Computed values

Compound  Space group  Theory  Result
MoNiAs2  P63/mmc  DFT-r2SCAN  interband ε2 (3 eV) 15; interband ε2 (5 eV) 15
PrNiC2  No. 38  DFT-r2SCAN  interband ε2 (0.5 eV) 1.9; interband ε2 (0.75 eV) 2.9; interband ε2 (1 eV) 5.2; interband ε2 (1.25 eV) 8.4; interband ε2 (1.5 eV) 16; interband ε2 (2 eV) 12
Pd5AgZn4  No. 123  DFT-r2SCAN  interband ε2 (0.5 eV) 28; interband ε2 (0.75 eV) 18; interband ε2 (1 eV) 15; interband ε2 (1.25 eV) 15; interband ε2 (1.5 eV) 15; interband ε2 (2 eV) 12
Ca2Zn17  R-3m  DFT-r2SCAN  interband ε2 (0.5 eV) 160; interband ε2 (0.75 eV) 83; interband ε2 (1 eV) 41; interband ε2 (1.25 eV) 27; interband ε2 (1.5 eV) 28; interband ε2 (2 eV) 30
Ag3Al4  R3m  DFT-r2SCAN  interband ε2 (3 eV) 10; interband ε2 (5 eV) 3.1
AuGa  No. 62  DFT-r2SCAN  interband ε2 (0.5 eV) 60; interband ε2 (0.75 eV) 47; interband ε2 (1 eV) 46; interband ε2 (1.25 eV) 42; interband ε2 (1.5 eV) 48; interband ε2 (2 eV) 32
CaPd4SnP2  P4/mmm  DFT-r2SCAN  interband ε2 (0.5 eV) 29; interband ε2 (0.75 eV) 25; interband ε2 (1 eV) 19; interband ε2 (1.25 eV) 26; interband ε2 (1.5 eV) 23; interband ε2 (2 eV) 11
EuNi2Ge2  I4/mmm  DFT-r2SCAN  interband ε2 (3 eV) 11; interband ε2 (5 eV) 8.1
Sr2Mg6Al3  No. 189  DFT-r2SCAN  interband ε2 (0.5 eV) 111; interband ε2 (0.75 eV) 56; interband ε2 (1 eV) 29; interband ε2 (1.25 eV) 28; interband ε2 (1.5 eV) 19; interband ε2 (2 eV) 14
ScRu4B4  No. 142  DFT-r2SCAN  interband ε2 (0.5 eV) 32; interband ε2 (0.75 eV) 19; interband ε2 (1 eV) 36; interband ε2 (1.25 eV) 34; interband ε2 (1.5 eV) 31; interband ε2 (2 eV) 28
Mg8NiIr2  No. 12  DFT-r2SCAN  interband ε2 (0.5 eV) 59; interband ε2 (0.75 eV) 42; interband ε2 (1 eV) 36; interband ε2 (1.25 eV) 33; interband ε2 (1.5 eV) 22; interband ε2 (2 eV) 16
Pd6As  P4/mmm  DFT-r2SCAN  interband ε2 (0.5 eV) 86; interband ε2 (0.75 eV) 67; interband ε2 (1 eV) 40; interband ε2 (1.25 eV) 25; interband ε2 (1.5 eV) 23; interband ε2 (2 eV) 17
Sc3S  No. 63  DFT-r2SCAN  interband ε2 (0.5 eV) 34; interband ε2 (0.75 eV) 30; interband ε2 (1 eV) 23; interband ε2 (1.25 eV) 22; interband ε2 (1.5 eV) 19; interband ε2 (2 eV) 15
Ba2FeSnO6  Fm-3m  r²SCAN+U  interband ε2 (3 eV) 2.4; interband ε2 (5 eV) 1.3
Ir2Sn3  No. 15  DFT-r2SCAN  interband ε2 (0.5 eV) 19; interband ε2 (0.75 eV) 24; interband ε2 (1 eV) 25; interband ε2 (1.25 eV) 18; interband ε2 (1.5 eV) 20; interband ε2 (2 eV) 16
Ni5Pt  No. 65  DFT-r2SCAN  interband ε2 (0.5 eV) 52; interband ε2 (0.75 eV) 32; interband ε2 (1 eV) 33; interband ε2 (1.25 eV) 38; interband ε2 (1.5 eV) 33; interband ε2 (2 eV) 22